Calculated properties

[N12] orthorhombic TiTe₂ [Pbcn, #60]: cell volume V = 306.3 Å³, number of atoms in the cell = 12
[PBEsol+SOC] orthorhombic Ru₂Pd₃Pt₃ [C222, #21]: cell volume V (Z = 2) = 229.7 Å³
[r²SCAN] monoclinic Ni₃AuZn [C2/c, #15]: cell volume V = 246.5 Å³, number of atoms in the cell = 20
[vdW-DF] PbAs2O6 [P-31m]: cell volume V = 126.3 Å³, number of atoms in the cell = 9, volume per atom = 14.04 Å³